When MnSO4 [Cmcm] is calculated with r2SCAN+U (remark: in its own antiferromagnetic order), the net magnetic moment is 0.00 μB/formula unit. When monoclinic Sn3Al2Ti8N4 [Pm, #6] is calculated with r²SCAN, the net magnetic moment is 0.00 μB/formula unit.